KTl3Cr2V2Cl10F2 [P1]
functional: r2SCAN
unit-cell volume (20 atoms): 478.8 Å³